Simulation summary

[PET-OMat-S (machine-learned potential)] tetragonal intermetallic La2Ir3CuGa4 (space group No. 115): volume of the unit cell (Z = 1) = 192.6 Å³
[DFT-HSE06] CaZn2As2 (space group P-3m1): volume of the unit cell = 105.7 Å³, number of formula units Z = 1, volume per atom = 21.14 Å³
[DFT-r2SCAN] tetragonal intermetallic Sm2Cu2Cd (space group No. 127): volume of the unit cell (10 atoms) = 219.6 Å³
[DFT-PBEsol] W3NbC3 (space group Cm): volume of the unit cell = 158.2 Å³, number of formula units Z = 2, volume per atom = 11.30 Å³
[rev-vdW-DF2] orthorhombic RuC4O4 (space group No. 72): volume of the unit cell = 551.9 Å³, number of atoms in the cell = 36, volume per atom = 15.33 Å³
[BLYP] MgHg2Te3 (space group Cmc21): volume of the unit cell = 928.7 Å³, number of formula units Z = 4
[PET-MAD-S 1.6 (machine-learned potential)] trigonal Cd3Zn3S4Se2 (space group No. 156): volume of the unit cell = 281.9 Å³, number of formula units Z = 1
[DFT-r2SCAN] KCaCuH4 (space group P21/m): volume of the unit cell (Z = 2) = 203.1 Å³